DFT results

BiScTaO6 (P42nm); r2SCAN; Ta 5d orbital occupancy per atom: 2.3; Ta 5d-band center vs. E_F (occupied states): -4.59 eV; O 2p orbital occupancy per atom: 4.9; O 2p-band center vs. E_F (occupied states): -3.30 eV
FeZr2S4 (Cm); r2SCAN; Fe 3d orbital occupancy per atom: 6.7; occupied Fe 3d band center relative to the valence band maximum: -2.68 eV; Zr 4d orbital occupancy per atom: 2.8; S 3p orbital occupancy per atom: 4.6; occupied S 3p band center relative to the valence band maximum: -4.17 eV
TiPd5Sb (P4/mmm); r2SCAN; Ti 3d orbital occupancy per atom: 2.6; Ti 3d-band center vs. E_F (occupied states): -3.03 eV; Pd 4d orbital occupancy per atom: 9.3; Pd 4d-band center vs. E_F (occupied states): -3.66 eV; Sb 5s orbital occupancy per atom: 1.6; Sb 5s-band center vs. E_F (occupied states): -10.27 eV
SnS2 (R-3m); r2SCAN+rVV10; Sn 5s orbital occupancy per atom: 1.2; occupied Sn 5s band center relative to the valence band maximum: -7.41 eV; Sn 5p orbital occupancy per atom: 2.0; S 3p orbital occupancy per atom: 4.5; occupied S 3p band center relative to the valence band maximum: -1.77 eV
Pt2GaSb (P-6m2); r2SCAN; Sb 5s orbital occupancy per atom: 1.6; Sb 5s-band center vs. E_F (occupied states): -10.06 eV; Sb 5p orbital occupancy per atom: 3.1; Sb 5p-band center vs. E_F (occupied states): -4.44 eV
Hf3TiC4 (Cmmm); r2SCAN; Hf 5d orbital occupancy per atom: 2.8; Ti 3d orbital occupancy per atom: 2.6; Ti 3d-band center vs. E_F (occupied states): -2.75 eV; C 2p orbital occupancy per atom: 3.3; C 2p-band center vs. E_F (occupied states): -2.87 eV
Y8PtP3Te4 (R-3m); r2SCAN+rVV10; Y 4d orbital occupancy per atom: 2.1; Pt 5d orbital occupancy per atom: 9.0; Pt 5d-band center vs. E_F (occupied states): -3.70 eV; P 3p orbital occupancy per atom: 4.0; P 3p-band center vs. E_F (occupied states): -3.18 eV; Te 5s orbital occupancy per atom: 1.6
RaMnS3 (P63/mmc); r2SCAN; Mn 3d orbital occupancy per atom: 5.3; occupied Mn 3d band center relative to the valence band maximum: -3.51 eV; S 3p orbital occupancy per atom: 4.9; occupied S 3p band center relative to the valence band maximum: -2.62 eV
Ca3ScSe4 (Cmmm); r2SCAN; Sc 3d orbital occupancy per atom: 1.8; Sc 3d-band center vs. E_F (occupied states): -3.19 eV; Se 4p orbital occupancy per atom: 5.2; Se 4p-band center vs. E_F (occupied states): -4.44 eV
Mn2Pd8In (C2/m); r2SCAN; In 5p orbital occupancy per atom: 2.0; In 5p-band center vs. E_F (occupied states): -3.67 eV
YPd4Si (Cmmm); r2SCAN; Y 4d orbital occupancy per atom: 1.8; Y 4d-band center vs. E_F (occupied states): -2.99 eV; Pd 4d orbital occupancy per atom: 9.3; Pd 4d-band center vs. E_F (occupied states): -3.37 eV; Si 3p orbital occupancy per atom: 2.9; Si 3p-band center vs. E_F (occupied states): -4.04 eV
Ag2MnCr2S6 (C2/m); r2SCAN; Ag 4d orbital occupancy per atom: 9.8; occupied Ag 4d band center relative to the valence band maximum: -3.69 eV; Mn 3d orbital occupancy per atom: 5.2; occupied Mn 3d band center relative to the valence band maximum: -3.57 eV; Cr 3d orbital occupancy per atom: 4.7; occupied Cr 3d band center relative to the valence band maximum: -2.21 eV
VTeS2 (P2/m); r2SCAN+rVV10; S 3p orbital occupancy per atom: 4.4; S 3p-band center vs. E_F (occupied states): -3.69 eV
Rb5CuO2Te (P4/mmm); r2SCAN+rVV10; Rb 4p orbital occupancy per atom: 6.0; occupied Rb 4p band center relative to the valence band maximum: -11.80 eV; Cu 3d orbital occupancy per atom: 9.5; occupied Cu 3d band center relative to the valence band maximum: -1.94 eV; O 2p orbital occupancy per atom: 5.3; occupied O 2p band center relative to the valence band maximum: -2.19 eV
Ba2BiZnO5 (Cmc21); r2SCAN; Ba 5p orbital occupancy per atom: 5.9; Ba 5p-band center vs. E_F (occupied states): -11.83 eV; Bi 6s orbital occupancy per atom: 1.5; Bi 6s-band center vs. E_F (occupied states): -9.49 eV; Bi 6p orbital occupancy per atom: 1.3; Bi 6p-band center vs. E_F (occupied states): -4.72 eV
K2TlGeBr5 (Cmc21); r2SCAN+rVV10; K 3p orbital occupancy per atom: 6.0; occupied K 3p band center relative to the valence band maximum: -13.59 eV; Tl 6s orbital occupancy per atom: 1.9; occupied Tl 6s band center relative to the valence band maximum: -4.52 eV; Tl 6p orbital occupancy per atom: 0.9; Ge 4s orbital occupancy per atom: 1.9